{"formula": "Nb3W", "sg": "Cmmm", "xc": "DFT (r2SCAN)", "unit cell volume [Å³]": 418.1, "number of atoms in the cell": 24}